- Ta₂InB (P6₃/mmc): DFT-r2SCAN (remark: metallic, and in good metals electrons carry most of the heat) bulk modulus divided by modulus of rigidity 1.58, v_l 5.00 km/s, shear-wave speed c_s 2.93 km/s, average elastic wave velocity v_m 3.25 km/s, θ_Debye 382 K, minimum lattice thermal conductivity κ_min 0.94 W/mK
- In₂Se₂S (C2/m): r²SCAN+rVV10 bulk modulus divided by modulus of rigidity 1.60, v_l 2.90 km/s, shear-wave speed c_s 1.69 km/s, average elastic wave velocity v_m 1.88 km/s, θ_Debye 186 K, minimum lattice thermal conductivity κ_min 0.39 W/mK